DFT results

We ran BEEF-vdW against the same mixture relaxed again on Al4SiC4 (Pnma) (compare: mixture) and found that its BEEF-vdW energy relative to the mixture of competing phases is 32 meV per atom.